Computed values

[r2SCAN+U shifted to the HSE06 gap] dugganite-type Pb3Mn3(TeO6)(PO4)2: onset of direct absorption at 1 per μm = 4.23 eV, theoretical onset above band gap = 0.76 eV, onset of direct absorption at 10 per μm = 5.53 eV, direct absorption at 589 nm = 0.00 per μm, efficiency of an ideal solar cell 0.5 μm thick by direct absorption = 0.0 %